Simulation summary

When AlFe₂Sc₂ in Immm is calculated with DFT (r2SCAN), the shear modulus is 39.3 GPa, the Young's modulus is 102 GPa, the Poisson ratio is 0.30, the density is 4.48 g/cm³, the hydrostatic bulk modulus is 82.8 GPa and the universal anisotropy index is 1.3.

We ran DFT (r2SCAN) on Rh₂Se₄Zn in Fd3̄m and found that its shear modulus is 39.3 GPa, its Young's modulus is 104 GPa, its Poisson ratio is 0.32, its density is 6.83 g/cm³, its hydrostatic bulk modulus is 95.1 GPa and its universal anisotropy index is 0.10.

When Ti6AgBi2 in P-62m is calculated with DFT (r2SCAN), the shear modulus is 40.2 GPa, the Young's modulus is 107 GPa, the Poisson ratio is 0.33, the density is 7.78 g/cm³, the hydrostatic bulk modulus is 102 GPa and the universal anisotropy index is 0.54.

We ran r2SCAN+U on F₆FeNi₂ in P4₂/mnm and found that its shear modulus is 40 GPa and its Young's modulus is 109 GPa.